DFT results

formula & space group & system & method & remark & result & experiment \\
\hline
VSe$_{2}$/GaS monolayer & - & - & r2SCAN+rVV10 with HSE06 band edges & this method failed a lab check: a barrier's change between two contacts, against spectra & Schottky barrier height for electrons 1.582 eV; Schottky barrier height for holes 1.692 eV & - \\
K3Tb3HfS8 & R-3m & - & r2SCAN+rVV10 & - & electron band mass 0.63 mₑ & - \\
AlSiHSe & P-3m1 & temperature: 300 & r2SCAN+rVV10 & - & highest directional κ$_{L}$ at 300 K (r2SCAN+vdW) 9.6 W/m-K; isotopically pure average lattice thermal conductivity at 300 K (r2SCAN, BTE) 6.88 W/m-K; four-phonon contribution to the total scattering rate of heat-carrying phonons at 300 K (BTE, r2SCAN) 16.4 %; mean free path above which phonons carry half of the heat at 300 K (Boltzmann transport, r²SCAN) 26.8 nm & - \\
FeRuO4 & P21/c & at 300 K & r2SCAN+U & - & frequency ω at which the normalized cumulative κ$_{L}$ reaches 50% 86 cm⁻¹; frequency ω at which the normalized cumulative κ$_{L}$ reaches 90% 205 cm⁻¹ & - \\
orthorhombic SiS$_{2}$ & Ibam, #72 & aluminum incorporated on the silicon sublattice & r2SCAN+rVV10 with HSE06 band edges & - & acceptor level (0/-) above E$_{v}$ 1.00 eV; acceptor level (0/-) below E$_{c}$ 2.84 eV & - \\
tetragonal Ta-V-Pd compound TaVPd & P4/nmm, #129 & - & DFT-r2SCAN & - & tantalum 5d density of states at the Fermi energy per eV per tantalum atom 0.79; vanadium 3d density of states at the Fermi energy per eV per vanadium atom 1.13; palladium 4d density of states at the Fermi energy per eV per palladium atom 0.22 & - \\
tetragonal Mn$_{2}$GaPo & I4/mmm, #139 & - & DFT-r2SCAN & - & E$_{hull}$ (compound itself excluded from the hull) 70 meV/atom; density of states at the Fermi level 0.49 per eV per atom & - \\
orthorhombic cadmium platinum oxide CdPt$_{3}$O$_{6}$ & Cmmm, #65 & at 300 K & DFT-r2SCAN & - & median MFP of heat-carrying phonons 180 nm; median group velocity of heat-carrying phonons 2.7 km s⁻¹; median relaxation time of heat-carrying phonons 57 ps & - \\
β-Al0.75Ga1.25O3/β-Al0.5In0.25Ga1.25O3 on β-Al0.25Ga1.75O3(−201) & - & - & a dielectric-dependent hybrid with spin–orbit coupling & this method failed a lab check: barrier for holes & VBO (β-Al$_{0.75}$Ga$_{1.25}$O$_{3}$ relative to β-Al$_{0.5}$In$_{0.25}$Ga$_{1.25}$O$_{3}$) -0.245 eV & - \\
monoclinic CuSeO$_{3}$ & C2/m, #12 & - & r2SCAN+U+rVV10 & - & d$_{NN}$(Se–O) 1.70 Å; d$_{NN}$(Cu–O) 1.93 Å & - \\
tetragonal V-Cr-Ga compound VCr$_{5}$Ga$_{2}$ & P$\bar{4}$m2, #115 & - & DFT-r2SCAN & - & average Bader volume per V atom 10.3 Å^3; average Bader volume per Cr atom 11.7 Å^3; average Bader volume per Ga atom 14.0 Å^3 & - \\
orthorhombic calcium zinc zirconium nitride CaZnZr$_{2}$N$_{4}$ & Cmcm, #63 & at 300 K & DFT-r2SCAN & - & lattice thermal conductivity along the a axis 3.8 W/m-K; b-axis lattice thermal conductivity 2.3 W/m-K; lattice thermal conductivity κ$_{l}$ in the c direction 2.5 W/m-K & - \\
delta-Cd(IO$_{3}$)$_{2}$ & - & - & r2SCAN+rVV10 & - & modulus of rigidity 21.8 GPa; E-modulus 56.4 GPa; transverse contraction ratio 0.29; ρ$_{calc}$ 5.51 g/cm^3; bulk modulus under hydrostatic loading 45.1 GPa; universal elastic anisotropy index 0.40 & Cd(IO3)2 (phase not stated): density 6.48 g/cm³ (298 K) \\
tetragonal uranium osmium silicide UOs$_{2}$Si$_{2}$ & I4/mmm, #139 & - & DFT-r2SCAN & - & calculated bandgap 0.00 eV & - \\
Zr(PO4)F & C2/c & Al on Zr's site & r2SCAN with HSE06 band edges & further charges may be stable & number of unpaired electrons in the 0 charge state 1; number of unpaired electrons in the -1 charge state 0.00 & - \\
monoclinic yttrium indium nitride YIn$_{11}$N$_{12}$ & Cm, #8 & - & r2SCAN+rVV10 & - & net spin moment 0.00 Bohr magnetons per atom & - \\
Mo$_{2}$N(001)/PtS$_{2}$(0001) junction & - & - & r2SCAN+rVV10 & this method failed a lab check: work of separation & separation work 1.90 J/m^2 & - \\
orthorhombic cesium cobalt molybdenum oxide Cs$_{2}$Co$_{2}$Mo$_{3}$O$_{12}$ & P2$_{1}$2$_{1}$2$_{1}$, #19 & - & r2SCAN+U & - & distance to the convex hull 0.0 meV/atom; ρ$_{calc}$ 4.47 g/cm^3 & - \\
orthorhombic La-Ag-Sn compound La$_{3}$Ag$_{4}$Sn$_{4}$ & Immm, #71 & - & DFT-r2SCAN & - & absorptive part ε$_{2}$ of the interband dielectric function averaged from 800 to 2500 nm 19 & - \\
BeAl2S4 & I-42m & (001) surface & DFT-r2SCAN & - & specific surface energy 0.68 J/m^2 & - \\
tetragonal potassium copper fluoride KCuF$_{3}$ & P4/mbm, #127 & - & r2SCAN and HSE06 & - & static relative permittivity 6.7 & - \\
orthorhombic calcium copper silicide CaCuSi$_{2}$ & Cmcm, #63 & - & DFT-r2SCAN & - & absorptive part ε$_{2}$ of the interband dielectric function averaged from 800 to 2500 nm 14 & - \\
triclinic Mn$_{3}$O$_{4}$F$_{2}$ & P$\bar{1}$, #2 & - & r2SCAN+U & - & elastic modulus c$_{24}$ -35.7 GPa; elastic modulus c$_{25}$ -7.4 GPa; elastic modulus c$_{26}$ -1.2 GPa; elastic modulus c$_{34}$ 0.9 GPa; elastic modulus c$_{35}$ 5.5 GPa; elastic modulus c$_{36}$ 16.8 GPa & - \\
TiTa2Si2 & P4/mbm & - & DFT-HSE06 & doubtful: it includes the strain energy of another functional's geometry & E$_{form}$ -0.79 eV per atom & - \\
ZrPdZn11 & C2/m & - & DFT-r2SCAN & - & 450 nm reflectance 52 %; 550 nm reflectance 55 %; 633 nm reflectance 58 %; 650 nm reflectance 59 % & - \\
CuAu-type InGaAs$_{2}$ & - & tin–carbon defect pair (Sn$_\text{In}$–C$_\text{As}$), an ordered alloy & DFT-HSE06 & - & binding energy for (C$_\text{As}$–Sn$_\text{In}$) (q = 0) from C$_\text{As}$ (q = -1) + Sn$_\text{In}$ (q = +1) (positive means attraction) 0.31 eV & - \\
triclinic barium cobalt niobium oxide Ba$_{4}$Co$_{3}$NbO$_{12}$ & P1, #1 & - & r2SCAN+U & - & Ba rms displacement from equilibrium along a, ⟨u_a²⟩^(1/2), at 298 K 0.074 Å; square root of the b-axis mean-square displacement of Ba at 298 K 0.074 Å; u$_{rms}$ of Ba along c at 298 K 0.084 Å; Co rms displacement from equilibrium along a, ⟨u_a²⟩^(1/2), at 298 K 0.058 Å; square root of the b-axis mean-square displacement of Co at 298 K 0.058 Å; u$_{rms}$ of Co along c at 298 K 0.054 Å & - \\
orthorhombic Zr-Pb compound ZrPb$_{2}$ & Cmcm, #63 & - & MACE-MPA-0 (machine-learned potential) & - & frequency of the lowest Γ-point optical mode (negative values denote imaginary frequencies) 30.82 cm⁻¹ & - \\
triclinic ZnGa$_{2}$SeS$_{3}$ & P1, #1 & - & DFT-r2SCAN & - & clamped-ion dielectric permittivity ε(∞) 5.80; ε$_{ionic}$ 3.10; refractive index 2.41; birefringence Δn 0.030; below-gap reflectance 0.171; α$_{el}$ 22.4 Å³ per formula unit & - \\
orthorhombic barium palladium germanide BaPdGe$_{2}$ & Cmcm, #63 & - & DFT-r2SCAN & - & median-to-maximum ratio of the plasma frequencies along the three principal axes 0.82; flat-surface absorptance averaged over the solar spectrum 46 %; luminous transmittance in daylight (10 nm film) 40 %; −Re(ε)/Im(ε) at a wavelength of 633 nm 0.12; 633 nm reflectivity 49 %; reflectivity difference ΔR between polarisations at λ = 633 nm 12 points & - \\
BaAsO3 & P1 & - & DFT-r2SCAN & - & max. polar LO freq. 894 cm⁻¹ & - \\
monoclinic La-Ru-Zn compound La$_{4}$RuZn$_{2}$ & C2/m, #12 & - & DFT-PBEsol & - & frequency of the lowest Γ-point optical mode (negative values denote imaginary frequencies) 53.91 cm⁻¹ & - \\